First-principles data

When a (11-20)-oriented slab of W2C (~10 Å thick) is calculated with optB88-vdW, the vacuum work function is 4.08 eV.

When a (100)-oriented surface of cubic Mg3Cr2Al18 (Fd-3m) (terminated by 4 Al, with Al beneath) is calculated with r2SCAN, the vacuum work function is 4.27 eV.

When a (210)-oriented surface of rock salt HgTe (Fm-3m) (terminated by half a layer of HgTe, with HgTe beneath) is calculated with r2SCAN+rVV10, the vacuum work function is 4.96 eV. Measurements on HgTe (F-43m) find a work function of 5.9 eV.

We ran r2SCAN on a (103)-oriented surface of tetragonal ErCo2Si2 (I4/mmm) (Co-terminated, with Si beneath) and found that its vacuum work function is 4.22 eV.

When the (11-20) surface of CaScCu2Ge2 (P-3m1) (4.2 Å film) is calculated with HSE06, the vacuum work function is 3.69 eV.

We ran r2SCAN on the (10-11) surface of Mn3FeSi4 (R3) (ending in Mn over Si) and found that its vacuum work function is 4.39 eV.

When a (10-10)-oriented surface of hexagonal LaRh6Ge4 (P-6m2) (Rh-terminated, with 2 Ge beneath) is calculated with r2SCAN, the vacuum work function is 4.48 eV.

We ran r2SCAN on the (10-12) surface of YAl2Ge2 (P-3m1) (ending in Ge over Al) and found that its vacuum work function is 4.16 eV.